Q: What does r2SCAN, harmonic, at constant volume give for Pt5SnP (P4/mmm)?
A: The r²SCAN-calculated harmonic lattice heat capacity Cv at 298 K is 167.3 J/(mol K).

Task: estimate the r2SCAN+rVV10, harmonic, at constant volume result for (NO2)H4F5 (I-4).
Answer: r²SCAN-calculated harmonic lattice heat capacity Cv at 298 K 185 J/(mol K)

Task: estimate the r2SCAN, harmonic, at constant volume result for rhombohedral AlLu₃O₆ (R-3).
Answer: r²SCAN-calculated harmonic lattice heat capacity Cv at 298 K 192 J/(mol K)

Task: estimate the r2SCAN, harmonic, at constant volume result for hexagonal NbKS₂ (P6₃/mmc).
Answer: r²SCAN-calculated harmonic lattice heat capacity Cv at 298 K 88.8 J/(mol K)

Q: What does r2SCAN, harmonic, at constant volume give for triclinic MoLi₄O₅ (P-1)?
A: The r²SCAN-calculated harmonic lattice heat capacity Cv at 298 K is 185 J/(mol K).

Task: estimate the r2SCAN, harmonic, at constant volume result for LiPdH (P4/mmm) (element: H).
Answer: r²SCAN-calculated harmonic lattice heat capacity Cv at 298 K 51.3 J/(mol K)

Task: estimate the r2SCAN, harmonic, at constant volume result for CaIrH3 (Pm-3m) (element: Ir).
Answer: r²SCAN-calculated harmonic lattice heat capacity Cv at 298 K 68.0 J/(mol K)

Q: What does r2SCAN+rVV10, harmonic, at constant volume give for orthorhombic BiAgCs₂ (Cmcm)?
A: The r²SCAN-calculated harmonic lattice heat capacity Cv at 298 K is 98.8 J/(mol K).

Q: What does r2SCAN, harmonic, at constant volume give for monoclinic LaTaO4 (P21/c)?
A: The r²SCAN-calculated harmonic lattice heat capacity Cv at 298 K is 117.6 J/(mol K).

Task: estimate the r2SCAN, harmonic, at constant volume result for tetragonal BeSiN₂ (P-4m2).
Answer: r²SCAN-calculated harmonic lattice heat capacity Cv at 298 K 49.2 J/(mol K)

Task: estimate the r2SCAN, harmonic, at constant volume result for tetragonal PaBiO₄ (I4₁/amd).
Answer: r²SCAN-calculated harmonic lattice heat capacity Cv at 298 K 125.4 J/(mol K)

Q: What does r2SCAN, harmonic, at constant volume give for tetragonal Cu₂CsS₂ (I4/mmm) (element: Cu)?
A: The r²SCAN-calculated harmonic lattice heat capacity Cv at 298 K is 118.0 J/(mol K).